crystal & symmetry & case & theory & out-of-plane strain normal to (11$\bar{2}$0) [%] \\
\hline
trigonal SnCd$_3$STe$_3$ & P3m1, no. 156 & biaxial ε$_∥$ = -0.8%, (11$\bar{2}$0) plane & HSE06 & 0.814 \\
rhombohedral Cd$_4$ZnSTe$_4$ & R3m, no. 160 & biaxial ε$_∥$ = -0.5%, (11$\bar{2}$0) plane & HSE06 & 0.440 \\